First-principles data

rubidium gold oxide (RbAuO2) (Cmcm), at 600 K
functional: r2SCAN meta-GGA
v_median of heat carriers along the axis of smallest κ: 0.89 km s⁻¹
median lifetime of heat-carrying phonons along the direction of lowest thermal conductivity: 6.8 ps

silver copper fluoride (AgCuF5) (P-1)
functional: r2SCAN+U
net magnetization: 0.0 Bohr magnetons per atom

nickel chromium sulfide (NiCr5S8) (P2/m)
functional: HSE06 hybrid DFT
theoretical band gap in one spin channel: 2.24 eV

C4H10Cl3N2O2U (P-1)
functional: r2SCAN+rVV10
magnitude of m_s(U) with SOC: 2.39 μ_B

monoclinic Sr2ScSbO6, F substitutional on O, site 4e at 0.2 0.01 0.26, in the growth that favours it most
functional: r2SCAN with HSE06 band edges
formation energy ΔE_f with the Fermi level at the center of the bandgap: 0.74 eV

ThGeS (I4/mmm), electrons
functional: r2SCAN with spin–orbit coupling
remark: The undoped crystal's own electrons and holes change the coefficient by 10 μV/K or more up to 10²¹ per cm³ at 300 K, up to 10²¹ at 600 K and up to 10²¹ at 900 K, and the second set's often at heavier doping and lower temperature too. Those values, of which some even have their sign reversed, hang on the overlap, and on giving electrons and holes the same relaxation time. r2SCAN can close a real gap. HSE06 gives these bands no gap
Seebeck coefficient S at T = 900 K and doping concentration 1e+19 cm⁻³: 52 uV/K
Seebeck coefficient S at T = 900 K and doping concentration 1e+20 cm⁻³: 53 uV/K
Seebeck coefficient S at T = 900 K and doping concentration 1e+21 cm⁻³: 35 uV/K

potassium thallium zinc fluoride (KTl3Zn2F8) (P-3m1)
functional: r2SCAN with spin–orbit coupling
SOC-induced valence-band spin splitting: 0.00 meV
linear-in-k valence-band spin-splitting parameter: 0.00 eV Å
energy separation of the spin-split conduction bands: 0.00 meV
conduction-band spin-splitting coefficient α: 0.00 eV Å

intermetallic SrAuAl3 (I4mm)
functional: r2SCAN meta-GGA
gold 5d occupation number per atom: 9.6
occupied Au 5d band center relative to the Fermi level: -5.50 eV
aluminum 3p occupation number per atom: 2.4
occupied Al 3p band center relative to the Fermi level: -2.94 eV

titanium gallium nitride (Ti6GaN) (R-3)
functional: HSE06 hybrid DFT
theoretical energy gap: 0.0 eV

TaHfS3Se (P3m1)
functional: r2SCAN+rVV10
min. optical phonon freq. at Γ (imag. as negative): 24.23 1/cm

tricopper germanide (Pm-3m)
functional: PET-MAD-S 1.6 (machine-learned potential)
mean atomic volume: 12 Å^3/atom

HfRu4Al3 (Pmmm)
functional: r2SCAN meta-GGA
formation energy per atom: -0.7 eV atom⁻¹

V2GaC MAX phase, +3.6% uniaxial strain along [11-20]
functional: r2SCAN meta-GGA
density of electronic states g(E) within roughly 0.2 eV on either side of the Fermi level: 0.579 states/eV per atom
strain-induced change in total energy: 13.23 meV/atom
uniaxial stress σ (positive in tension): 9.864 GPa

Cd3Tl2Sb3 (C2/m)
functional: r2SCAN shifted to the HSE06 gap with spin–orbit coupling
n_∞: 5.41
high-frequency relative permittivity: 29.3
n(589 nm): 4.66
long-wavelength Δn: 0.902
double refraction for 589 nm light: 0.281
direct absorption edge (α = 1 μm⁻¹): 0.47 eV

TaNb3Ru (Cm)
functional: MACE-MPA-0 (machine-learned potential)
mean atomic volume: 17 Å^3/atom

In2Se2S (I41md)
functional: r2SCAN+rVV10
electric field gradient V_zz at S: -14.5 ×10²¹ V/m²
S quadrupolar asymmetry parameter η_Q: 0.46
absolute value of eQV_zz/h at the sulfur nucleus: 24.4 MHz
maximum sulfur nuclear quadrupole resonance (NQR) frequency: 12.6 MHz

CuSe2O5 (C2/c)
functional: r2SCAN+rVV10
Pugh's ratio B/G: 1.65
longitudinal speed of sound: 3.47 km s⁻¹
transverse elastic wave velocity v_t: 2.01 km s⁻¹
mean sound speed: 2.23 km s⁻¹
characteristic Debye temperature Θ: 279 K
κ_min: 0.73 W m-1 K-1

intermetallic TaCrRu2 (Fm-3m), double counting: fixed, bands: r2scan, kelvin: 600
functional: r2SCAN+DMFT at 600 K with a fixed double counting
minimum of the magnetic-ion character at the VBM and at the CBM (DMFT, 0 if gapless or if the gap is set by a wide band): 0.00 %

ThTeF2 (Pmmn), -2.4% uniaxial strain along [001]
functional: PET-OMat-S (machine-learned potential)
min. optical phonon freq. at Γ (imag. as negative): 55.92 1/cm

Sc2TeS2 (Immm), Sc vacancy
functional: r2SCAN+rVV10 with HSE06 band edges
remark: further charges may be stable
zero-phonon line for electron capture in charge state -2: 1.08 eV

intermetallic LaScGaAl (F-43m)
functional: r2SCAN meta-GGA
lanthanum 5d occupation number per atom: 2.6
occupied La 5d band center relative to the Fermi level: -2.40 eV
lanthanum 4f occupation number per atom: 0.2
occupied La 4f band center relative to the Fermi level: -1.07 eV
scandium 3d occupation number per atom: 1.7
occupied Sc 3d band center relative to the Fermi level: -1.46 eV

potassium rubidium silver antimonide (KRb2Ag3Sb2) (R-3m)
functional: PET-MAD-S 1.6 (machine-learned potential)
θ_D from elastic constants: 110.2 K

Cu2In2Te3S (C2), Sn substitutional on In
functional: DD-RSH-CAM
(0/+) thermodynamic transition level above the valence band edge: 0.91 eV
(0/+) thermodynamic transition level below the conduction band edge: 0.34 eV
(-/0) thermodynamic transition level above the valence band edge: 1.02 eV
(-/0) thermodynamic transition level below the conduction band edge: 0.23 eV

intermetallic ScCu2In (P63/mmc)
functional: r2SCAN meta-GGA
electronic density of states at the Fermi level N(E_F): 0.57 per eV per atom

AsP5 (Cm), at 600 K
functional: r2SCAN+rVV10
v_median of heat carriers along the axis of smallest κ: 1.5 km s⁻¹
median lifetime of heat-carrying phonons along the direction of lowest thermal conductivity: 22 ps

La6Ge2VS14 (P3)
functional: r2SCAN meta-GGA
electric field gradient V_zz at V: 0.061 ×10²¹ V/m²
V quadrupolar asymmetry parameter η_Q: 0.01
absolute value of eQV_zz/h at the vanadium nucleus: 0.077 MHz
maximum vanadium nuclear quadrupole resonance (NQR) frequency: 0.016 MHz

In2GeF4 (I4/mmm)
functional: DFT-LDA
electron band mass: 0.23 m0

intermetallic Ca3Mg2In3 (Immm)
functional: r2SCAN meta-GGA
mean atomic volume: 26 Å^3/atom

lead tin sulfide (Pb3SnS4) (Cmmm), on the lattice of Pb3SnSe4
functional: DFT (PBEsol)
Voigt–Reuss–Hill shear modulus: 27.54 GPa
VRH Young's modulus: 66.67 GPa
Poisson's ratio (Hill): 0.211
longitudinal wave speed c_L in a polycrystal: 3.408 km s⁻¹
transverse sound velocity v_t of the polycrystalline aggregate: 2.063 km s⁻¹
θ_D from elastic constants: 223.9 K

Sr2ZnO3 (Pnma), at 600 K
functional: r2SCAN meta-GGA
κ_L: 2.2 W m-1 K-1
phonon thermal conductivity of the isotopically pure crystal: 2.2 W m-1 K-1
κ_ph with boundary scattering for 100 nm grains: 1.9 W m-1 K-1
lattice thermal diffusivity: 0.80 mm²/s
isochoric heat capacity Cv: 2.73 MJ/(m³ K)
heat-capacity-weighted relative anharmonic linewidth (% of phonon frequency): 5.6

silver magnesium oxide (Ag4MgO6) (R-3m)
functional: r2SCAN shifted to the HSE06 gap
n_∞: 2.65
high-frequency relative permittivity: 7.03
n(589 nm): 2.15
long-wavelength Δn: 0.690
double refraction for 589 nm light: 0.384
direct absorption edge (α = 1 μm⁻¹): 1.28 eV

CeAg2Br8 (C2/m)
functional: r2SCAN+rVV10
DOS-weighted average of E − E_VBM over occupied Br 4p states: -1.95 eV